Computed values

Formula	Symmetry	Functional	Bare intraband plasma frequency ħω_p [eV]	Smallest eigenvalue of the unscreened plasma frequency tensor [eV]	Energy of the lowest-lying plasmon [eV]	−ε′/ε″ (633 nm)	Percentage of solar radiation absorbed by an opaque slab [%]	T_vis of a 10 nm film [%]
AgLa₂Mg₄Pd	#38	r2SCAN meta-GGA	3.16	2.55	10.66	0.53	36	26